| crystal | symmetry | method | remark | result |
|---|---|---|---|---|
| Ni7AlGe2 | I4/mmm | MACE-MPA-0 (machine-learned potential) | - | unit cell volume 254.7 Å³; number of atoms in the cell 20 |
| MgMn$_{2}$Rh$_{2}$P$_{4}$ | P2$_{1}$/m, monoclinic | r2SCAN meta-GGA | - | unit cell volume (36 atoms) 532.4 Å³ |
| Sr$_{4}$Ag$_{4}$TeS$_{3}$Br$_{4}$ | I4mm, tetragonal | PET-OMAD-S (machine-learned potential) | - | unit cell volume (32 atoms) 787.4 Å³ |
| YSc$_{2}$Ga$_{2}$N$_{5}$ | R$\bar{3}$m, rhombohedral | DFT (PBEsol) | - | unit cell volume (hexagonal axes) 331.4 Å³; number of formula units Z 3 |
| sulvanite copper niobium selenide | - | r2SCAN+D3 | - | unit cell volume 175.8 Å³; number of atoms in the cell 8 |
| La$_{3}$Cd$_{2}$ | I4/mmm, tetragonal | r2SCAN meta-GGA | - | unit cell volume (Z = 2) 312.1 Å³ |
| CoRh$_{3}$O$_{6}$ | R3, rhombohedral | r2SCAN meta-GGA | - | unit cell volume (hexagonal axes, 30 atoms) 301.2 Å³ |
| TiV$_{4}$W | F$\bar{4}$3m, cubic | r2SCAN meta-GGA | - | unit cell volume (Z = 4) 342.7 Å³ |
| MgZr$_{2}$Mo | P4/mmm, tetragonal | TM | - | unit cell volume (Z = 1) 80.95 Å³ |
| NiSnSe | P2$_{1}$3, cubic | MACE-MPA-0 (machine-learned potential) | - | unit cell volume 226.9 Å³; number of formula units Z 4; volume per atom 18.90 Å³ |
| MnFe2Al | F-43m | DFT-LDA | not the ground state; doubtful: the run may have ended in a false, metastable or unconverged electronic or spin state | unit cell volume 171.5 Å³; number of atoms in the cell 16; volume per atom 10.72 Å³ |
| RbAu$_{2}$PS$_{4}$ | I222, orthorhombic | MACE-MPA-0 (machine-learned potential) | - | unit cell volume 449.7 Å³; number of formula units Z 2 |
| ScZrSnC | P$\bar{6}$m2, hexagonal | HSE06 hybrid DFT | - | unit cell volume (Z = 2) 143.7 Å³ |
| MgY2O4 | I4/mmm | AM05 | - | unit cell volume (Z = 2) 166.1 Å³; volume per atom 11.86 Å³ |
| CaMg$_{5}$As$_{4}$ | P$\bar{3}$m1, trigonal | r2SCAN meta-GGA | - | unit cell volume 221.9 Å³; number of atoms in the cell 10 |
| VCoNiSi$_{6}$ | I4mm, tetragonal | DFT (PBE) | - | unit cell volume 247.4 Å³; number of atoms in the cell 18 |